HSE06 hybrid DFT gives ZrNb3O6 (space group R-3) a volume of the unit cell (hexagonal axes, Z = 6) of 833.8 Å³.
HSE06 hybrid DFT predicts that MgCd2S2Te (space group P3m1) has a unit-cell volume (Z = 1) of 166.2 Å³.
r2SCAN+U predicts that LiCoP3O9 (space group P2_12_12_1) has a cell volume (56 atoms) of 617.7 Å³.
r2SCAN+D3(BJ) gives Pt5SSe4Te5 (space group P3m1) a volume of the unit cell of 331.8 Å³ and a number of formula units Z of 1.
DFT (PBE) gives RbLiZrF6 (space group F-43m) a volume of the conventional unit cell of 592.9 Å³ and a number of atoms in the cell of 36.
r2SCAN meta-GGA gives Ba2Ca3O5 (space group I4/mmm) a unit-cell volume of 364.4 Å³ and a number of atoms in the cell of 20.
r2SCAN+D3(BJ) predicts that GeBr4 (space group C2/c) has a volume of the unit cell (Z = 4) of 682.2 Å³ and a volume per atom of 34.11 Å³.
DFT (PBEsol) predicts that Rh2ZnCoBi8 (space group I4/mmm) has a unit cell volume (24 atoms) of 591.6 Å³ and a volume per atom of 24.65 Å³.